Calculated properties

Compound	Space group	System	Functional	Result
Co6Ru	C2/m	(100) in-plane biaxial strain of +1%	PBEsol+DMFT	largest lasting moment of a d shell in the paramagnet 0.632 μB; largest instantaneous moment of a d shell 1.592 μB; mass enhancement of the quasiparticles 1.921
CoFe4Ni2Pd	I4mm	-	PBEsol+DMFT	largest lasting moment of a d shell in the paramagnet 2.202 μB; largest instantaneous moment of a d shell 2.571 μB
CrMg3O6	R3	-	PBEsol+DMFT	largest lasting moment of a d shell in the paramagnet 0.058 μB; largest instantaneous moment of a d shell 1.712 μB
Sc4Mn2Fe2Si3Ge	Pm	4 + 4 superlattice	PBEsol+DMFT	largest lasting moment of a d shell in the paramagnet 2.924 μB; largest instantaneous moment of a d shell 3.251 μB
CrCu4SeTe3	Cm	-	PBEsol+DMFT	largest lasting moment of a d shell in the paramagnet 3.274 μB; largest instantaneous moment of a d shell 3.622 μB
LiZrRhSn	F-43m	-	PBEsol+DMFT	largest lasting moment of a d shell in the paramagnet 0.047 μB; largest instantaneous moment of a d shell 1.188 μB
CoIn5Pd4	P4/mmm	-	PBEsol+DMFT	largest lasting moment of a d shell in the paramagnet 0.421 μB; largest instantaneous moment of a d shell 1.375 μB; mass enhancement of the quasiparticles 1.416
LiO6RuScTi	P21	-	PBEsol+DMFT	largest lasting moment of a d shell in the paramagnet 1.682 μB; largest instantaneous moment of a d shell 2.049 μB
Ni10SiSn	C2/m	-	PBEsol+DMFT	largest lasting moment of a d shell in the paramagnet 0.183 μB; largest instantaneous moment of a d shell 1.017 μB; mass enhancement of the quasiparticles 1.755
CHfNbS	P-6m2	-	PBEsol+DMFT	largest lasting moment of a d shell in the paramagnet 0.066 μB; largest instantaneous moment of a d shell 1.680 μB; mass enhancement of the quasiparticles 1.062
CuNb3	Pm-3n	-	PBEsol+DMFT	largest lasting moment of a d shell in the paramagnet 0.176 μB; largest instantaneous moment of a d shell 1.753 μB; mass enhancement of the quasiparticles 1.155
Pt6TaV	P4/mmm	neutral point defect Pt(Ta), supercell size: 32 atoms	PBEsol+DMFT	largest lasting moment of a d shell in the paramagnet 2.014 μB; largest instantaneous moment of a d shell 2.526 μB